DFT results

Q: What does r2SCAN+rVV10 give for C30H32N2O2S2Si2 (P-1)?
A: The modulus of the sulfur nuclear quadrupole coupling e²Qq/h is 27.4 MHz and the highest S NQR frequency is 14.5 MHz.

Q: What does r2SCAN+U give for the strontium lanthanum manganese oxide Sr$_{3}$LaMn$_{4}$O$_{12}$ (Im-3m, No. 229)?
A: The modulus of the lanthanum nuclear quadrupole coupling e²Qq/h is 2.24 MHz, the highest La NQR frequency is 0.480 MHz, the electric field gradient V$_{zz}$ at Mn is 1.26 ×10²¹ V/m², the asymmetry parameter η of the Mn EFG tensor is 0.26, the modulus of the manganese nuclear quadrupole coupling e²Qq/h is 10.1 MHz and the highest Mn NQR frequency is 2.98 MHz.